First-principles data

When a (0001)-oriented surface of Ti2NbAu2B4 (P-3m1) is calculated with r²SCAN (remark: on (0001), O next to Au, H to Au and Ti), the r2SCAN energy of H2O fragments coadsorbed on neighboring sites is 0.80 eV.